Calculated properties

antiperovskite Sr3SnO in Pm-3m | HSE12 | conventional cell volume (5 atoms) 135.7 Å³
PbMoF6 in R-3 | r2SCAN+U | conventional cell volume (hexagonal axes, 24 atoms) 402.2 Å³
Mg2Cd2OF6 in Fd-3m | r2SCAN+rVV10 | conventional cell volume (88 atoms) 1039 Å³
Tm4Ni3Ga16 in P4/mmm | PBE | conventional cell volume 401.1 Å³ | number of formula units Z 1
MnZnCu2Te4 in P-42m | PET-OMat-S (machine-learned potential) (remark: not the ground state) | conventional cell volume 215.6 Å³ | number of formula units Z 1 | volume per atom 26.95 Å³
GaInAsSb in P3m1 | PET-OMAD-S (machine-learned potential) | conventional cell volume (4 atoms) 113.5 Å³
B1 ZrN | rev-vdW-DF2 | conventional cell volume (8 atoms) 96.04 Å³
In2TaNbO8 in P2 | PBEsol | conventional cell volume 144.7 Å³ | number of formula units Z 1
W3ReS5Se3 in P3m1 | r2SCAN+D3(BJ)-ATM | conventional cell volume 230.2 Å³ | number of formula units Z 1
NaBeBO3 in Cc | r2SCAN+rVV10 | conventional cell volume 291.4 Å³ | number of formula units Z 4 | volume per atom 12.14 Å³
LaSc2N in R-3m | PBEsol | conventional cell volume (hexagonal axes) 239.0 Å³ | number of formula units Z 3
LiClF2 in C2 | r²SCAN | conventional cell volume 119.1 Å³ | number of formula units Z 2
Ba2Ga2Al2Se3S5 in P1 | PBEsol | conventional cell volume 365.2 Å³ | number of formula units Z 1
V3NiSb5 in P-3m1 | r2SCAN+rVV10 | conventional cell volume (Z = 2) 383.8 Å³
Ca2PdO4 in Cmmm | PBEsol | conventional cell volume (14 atoms) 197.7 Å³ | volume per atom 14.12 Å³
CrIrTe in Cmcm | r2SCAN+rVV10 | conventional cell volume (Z = 4) 241.0 Å³
TiRuPtAl in I-4m2 | HSE06 | conventional cell volume 113.7 Å³ | number of formula units Z 2
pyrite-type OsS2 | BEEF-vdW | conventional cell volume (Z = 4) 183.6 Å³
NaTlGa2Te4 in I422 | r2SCAN+rVV10 | conventional cell volume 471.0 Å³ | number of atoms in the cell 16
CsYMo2O8 in P-3m1 | r²SCAN | conventional cell volume (12 atoms) 256.1 Å³ | volume per atom 21.34 Å³
Ga5N3P2 in R-3m | r²SCAN | conventional cell volume (hexagonal axes, Z = 3) 362.7 Å³ | volume per atom 12.09 Å³
NaHS in R3m | r²SCAN | conventional cell volume (hexagonal axes) 151.5 Å³ | number of formula units Z 3 | volume per atom 16.83 Å³
NaAs4O6Cl in P6/mmm | vdW-DF3-opt2 | conventional cell volume (12 atoms) 207.1 Å³
Hf2AlRu3 in P-3m1 | r²SCAN | conventional cell volume 93.67 Å³ | number of formula units Z 1